Calculations on ZrTi2Cu (P4/mmm) with r2SCAN yield a volume-normalized absorption cross section of a small nanosphere in water (400–700 nm) of 16 μm²/μm³ and a volume-normalized absorption cross section of a small nanosphere in water (700–1350 nm) of 4.3 μm²/μm³.
With r2SCAN, we obtain for CrPt₉Sb₂ (#123) a magnitude of the Sb quadrupole coupling constant of 18.2 MHz and a highest nuclear quadrupole resonance frequency of antimony of 5.46 MHz.